Calculated properties

Task: estimate the r²SCAN+rVV10 shifted to the HSE06 gap result for C8H10Cl2N6Zn (C2/c).
Answer: onset of direct absorption at 1 per μm 3.09 eV, calculated onset above band gap 0.00 eV, onset of direct absorption at 10 per μm 3.38 eV, direct absorption at 589 nm 0.00 per μm and efficiency of an ideal solar cell 0.5 μm thick by direct absorption 3.6 %

Task: estimate the r²SCAN+SOC result for Ta2MoSi (Ama2).
Answer: volume 15.8 Å³/atom

Task: estimate the r2SCAN result for AuIn3Sn2S8 (R3m).
Answer: field gradient Vzz (In) -3.19 ×10²¹ V/m², field gradient's asymmetry (In) 0.89, quadrupole coupling size (In) 59.5 MHz and highest NQR line (In) 9.25 MHz

Task: estimate the r2SCAN result for NbRuRhIr (Pmmm).
Answer: electrons per atom (filled shells, Ir 5d) 7.8 and band centre from the Fermi level (filled shells, Ir 5d) -3.32 eV

Q: What does r²SCAN+rVV10 give for Sc6As5Te (C2/m)?
A: The bulk modulus is 90 GPa.

Task: estimate the r²SCAN+rVV10 result for the (11-21) Ba2O surface (P-3m1).
Answer: work function 2.47 eV

Q: What does PBE0 give for Ga2Si2O7 (P21/c)?
A: The calculated band gap is 6.57 eV.

Task: estimate the r²SCAN+rVV10 result for C9H11Br2NO5 (P-1).
Answer: energy above hull 372 meV/atom, cohesive energy 4.47 eV/atom and density 2.21 g/cm³

Task: estimate the PBEsol result for In2AlPSb2 (Cm).
Answer: lowest optical phonon at the zone centre (negative if imaginary) 45.88 cm⁻¹

Task: estimate the SOGGA result for HfZrCdC (Amm2) (1/1 SL).
Answer: density of states within about 0.4 eV of the Fermi level 0.422 states/eV per atom

Q: What does rVV10 give for Mo2SSe2Te (Pm) (+2% (001) biaxial strain, out-of-plane dimension fixed)?
A: The lowest optical phonon at the zone centre (negative if imaginary) is 94.62 cm⁻¹.

Task: estimate the r²SCAN+rVV10 result for C11H17NO3 (P1).
Answer: hole mass (at 6° from b) 3.4 m_e and hole mass (at 10° from [111]) 8.3 m_e

Task: estimate the r2SCAN result for NiGaGe (F-43m).
Answer: volume 14.8 Å³/atom

Q: What does r2SCAN give for Ce3O (P4/nmm)?
A: The volume is 21.8 Å³/atom.

Q: What does vdW-DF2 give for scheelite ZrGeO4?
A: The formation energy is -2.79 eV/atom.

Task: estimate the r²SCAN+U with independent particles and HSE06's gap result for CrVO4-type TiPO4 (gap: HSE06, wavelength: 193, thickness: 500).
Answer: absorption coefficient at 193 nm 36.11 per μm, limiting solar efficiency of a film 500 nm thick 1.0 %, electronic permittivity by independent particles 3.29 and Abbe number 35.4